Crystal; Space group; Method; Result
LiCaNi2As2; P-3m1; DFT (r2SCAN); "conventional cell volume 94.62 Å³; number of atoms in the cell 6"
Ag4Au4Al; Cm; DFT (r2SCAN); "unit-cell volume 307.8 Å³; number of formula units Z 2"
NaCaSnCl5; Cm; r²SCAN+rVV10; "volume of the unit cell 453.8 Å³; number of formula units Z 2"
W3N2; R-3m; DFT (r2SCAN); "volume of the unit cell (hexagonal axes) 169.2 Å³; number of formula units Z 3"
boron monoselenide (BSe); R3m; HSE06+D3; cell volume V (hexagonal axes, Z = 6) 197.0 Å³
Sr3Al2Sn4; C2/m; hybrid DFT (HSE06); "conventional cell volume (Z = 2) 534.0 Å³; volume per atom 29.67 Å³"
cubic cadmium(II) selenide; F-43m; hybrid DFT (HSE06); "cell volume 232.1 Å³; number of formula units Z 4"
A15 Nb3Rh; -; r²SCAN-L; volume of the unit cell (Z = 2) 137.5 Å³
SrCd6Zn4; P-6m2; DFT (PBEsol); unit-cell volume (11 atoms) 223.2 Å³
Cs3Cd2SnCl9; P-3m1; r²SCAN+rVV10; cell volume (15 atoms) 450.8 Å³
C4H12Br4FeAs; F-43m; r²SCAN+D3(BJ); unit cell volume (88 atoms) 1334 Å³
Ti5Se4; I4/m; DFT (PBEsol); unit-cell volume (Z = 2) 315.4 Å³
L12-ordered CoPt3; -; GAM; "conventional cell volume 59.46 Å³; number of atoms in the cell 4; volume per atom 14.87 Å³"
TaZr3Si2Ge2; Pm; optB88-vdW; "unit cell volume 143.4 Å³; number of atoms in the cell 8"
ordered Cd0.2Zn0.8S0.2Se0.8; Imm2; DFT (r2SCAN); volume of the conventional unit cell (20 atoms) 463.5 Å³
ordered Hg0.25Zn0.75S0.75Te0.25; R3m; DFT (r2SCAN); "cell volume V (hexagonal axes, 24 atoms) 552.7 Å³; volume per atom 23.03 Å³"
SnSi11; Pmm2; DFT (r2SCAN); "cell volume 253.7 Å³; number of atoms in the cell 12"
BiVC2; P63mc; PBE+D3(BJ); "volume of the unit cell (Z = 2) 132.5 Å³; volume per atom 16.56 Å³"
BaSr4In2Bi; I4/mcm; r²SCAN+rVV10; volume of the conventional unit cell (32 atoms) 1234 Å³
indium sesquioxide (In2O3); Cmc21; MACE-MPA-0 (machine-learned potential); cell volume V (Z = 4) 407.7 Å³
Fe2CoNi5; Pmmm; MEAM (force field); volume of the unit cell (8 atoms) 89.97 Å³
BaAl2HfO6; R32; SevenNet-l3i5 (machine-learned potential); "unit cell volume (hexagonal axes) 332.0 Å³; number of formula units Z 3"
CsPuSn2Br8; P-1; r²SCAN+rVV10; conventional cell volume (Z = 1) 441.0 Å³
FeZn15Sn16Sb16As16; P1; r²SCAN+rVV10; "unit-cell volume 1782 Å³; number of atoms in the cell 64"